Simulation summary

[r2SCAN+SOC] Li5AlS4 in P21/m, electrons: (PF/τ)_max (300 K) = 7.6 ×10¹⁰ W/(m K² s), (PF/τ)_max (600 K) = 22 ×10¹⁰ W/(m K² s), (PF/τ)_max (900 K) = 38 ×10¹⁰ W/(m K² s)
[HSE06+SOC] orthorhombic ZnInF3 in Cmcm, #63, holes: (PF/τ)_max (300 K) = 93 ×10¹⁰ W/(m K² s), (PF/τ)_max (600 K) = 140 ×10¹⁰ W/(m K² s), (PF/τ)_max (900 K) = 170 ×10¹⁰ W/(m K² s)
[HSE06+SOC] Ga2P3O9F3 in P63/m, electrons: (PF/τ)_max (300 K) = 3.1 ×10¹⁰ W/(m K² s), (PF/τ)_max (600 K) = 8.4 ×10¹⁰ W/(m K² s), (PF/τ)_max (900 K) = 15 ×10¹⁰ W/(m K² s)
[HSE06+SOC] monoclinic Ba2Hf3O8 in C2/m, #12, holes: (PF/τ)_max (300 K) = 23 ×10¹⁰ W/(m K² s), (PF/τ)_max (600 K) = 31 ×10¹⁰ W/(m K² s), (PF/τ)_max (900 K) = 31 ×10¹⁰ W/(m K² s)
[HSE06+SOC] trigonal Sr2H3I in P-3m1, #164, electrons: (PF/τ)_max (300 K) = 38 ×10¹⁰ W/(m K² s), (PF/τ)_max (600 K) = 98 ×10¹⁰ W/(m K² s), (PF/τ)_max (900 K) = 140 ×10¹⁰ W/(m K² s)
[r2SCAN+SOC] stannite-type Cu2ZnSnS4, holes (remark: The undoped crystal's own electrons and holes change the coefficient by 10 μV/K or more up to 10¹⁹ per cm³ at 600 K and up to 10²⁰ at 900 K, and the second set's often at heavier doping and lower temperature too. Those values, of which some even have their sign reversed, hang on the gap, and on giving electrons and holes the same relaxation time. r2SCAN usually makes a gap too narrow. HSE06 gives these bands a gap of 1.16 eV): (PF/τ)_max (300 K) = 14 ×10¹⁰ W/(m K² s), (PF/τ)_max (600 K) = 44 ×10¹⁰ W/(m K² s), (PF/τ)_max (900 K) = 72 ×10¹⁰ W/(m K² s)
[r2SCAN+SOC] Mg2C3 in C2/m, electrons: maximum PF/τ at 300 K with a Seebeck coefficient of at least 100 μV/K in magnitude = 7.6 ×10¹⁰ W/(m K² s)
[r2SCAN+SOC] monoclinic BaAgInSe3 in P21/m, #11, electrons (remark: The undoped crystal's own electrons and holes change the coefficient by 10 μV/K or more up to 10¹⁸ per cm³ at 900 K, and the second set's often at heavier doping and lower temperature too. Those values hang on the gap, and on giving electrons and holes the same relaxation time. r2SCAN usually makes a gap too narrow. HSE06 gives these bands a gap of 1.30 eV): (PF/τ)_max (300 K) = 4.5 ×10¹⁰ W/(m K² s), (PF/τ)_max (600 K) = 15 ×10¹⁰ W/(m K² s), (PF/τ)_max (900 K) = 26 ×10¹⁰ W/(m K² s)
[r2SCAN+SOC] trigonal Li3YBi2 in P-3m1, #164, electrons (remark: The undoped crystal's own electrons and holes change the coefficient by 10 μV/K or more up to 10²¹ per cm³ at 300 K, up to 10²¹ at 600 K and up to 10²¹ at 900 K, and the second set's often at heavier doping and lower temperature too. Those values hang on the overlap, and on giving electrons and holes the same relaxation time. r2SCAN can close a real gap. HSE06 gives these bands no gap): (PF/τ)_max (300 K) = 10 ×10¹⁰ W/(m K² s), (PF/τ)_max (600 K) = 30 ×10¹⁰ W/(m K² s), (PF/τ)_max (900 K) = 47 ×10¹⁰ W/(m K² s)
[HSE06+SOC] orthorhombic NaClO4 in Cmcm, electrons: (PF/τ)_max (300 K) = 3.2 ×10¹⁰ W/(m K² s), (PF/τ)_max (600 K) = 8.7 ×10¹⁰ W/(m K² s), (PF/τ)_max (900 K) = 16 ×10¹⁰ W/(m K² s)
[HSE06+SOC] BaWO4 in P21/c, holes (remark: The holes are so heavy that they may hop rather than move in bands, which the calculation assumes): (PF/τ)_max (300 K) = 3.7 ×10¹⁰ W/(m K² s)
[HSE06+SOC] chalcopyrite CdSnP2, electrons: (PF/τ)_max (300 K) = 1.2 ×10¹⁰ W/(m K² s), (PF/τ)_max (600 K) = 3.3 ×10¹⁰ W/(m K² s), (PF/τ)_max (900 K) = 12 ×10¹⁰ W/(m K² s)
[r2SCAN+SOC] rhombohedral Nb2O3 in R-3, #148, electrons (remark: The undoped crystal's own electrons and holes change the coefficient by 10 μV/K or more up to 10¹⁹ per cm³ at 300 K, up to 10²¹ at 600 K and up to 10²¹ at 900 K, and the second set's often at heavier doping and lower temperature too. Those values, of which some even have their sign reversed, hang on the gap, and on giving electrons and holes the same relaxation time. r2SCAN usually makes a gap too narrow. HSE06 gives these bands a gap of 0.49 eV; The electrons are so heavy that they may hop rather than move in bands, which the calculation assumes): (PF/τ)_max (300 K) = 12 ×10¹⁰ W/(m K² s), (PF/τ)_max (600 K) = 13 ×10¹⁰ W/(m K² s), (PF/τ)_max (900 K) = 6.2 ×10¹⁰ W/(m K² s)
[r2SCAN+SOC] triclinic InPO4·H2O in P-1, #2, holes (remark: The holes are so heavy that they may hop rather than move in bands, which the calculation assumes): (PF/τ)_max (300 K) = 10 ×10¹⁰ W/(m K² s), (PF/τ)_max (600 K) = 11 ×10¹⁰ W/(m K² s), (PF/τ)_max (900 K) = 11 ×10¹⁰ W/(m K² s)
[r2SCAN+SOC] chalcopyrite LiInTe2 in I-42d, #122, electrons: maximum PF/τ at 300 K with a Seebeck coefficient of at least 100 μV/K in magnitude = 7.1 ×10¹⁰ W/(m K² s)
[HSE06+SOC] monoclinic CaP7 in P21/c, #14, electrons: (PF/τ)_max (300 K) = 6.5 ×10¹⁰ W/(m K² s), (PF/τ)_max (600 K) = 16 ×10¹⁰ W/(m K² s), (PF/τ)_max (900 K) = 24 ×10¹⁰ W/(m K² s)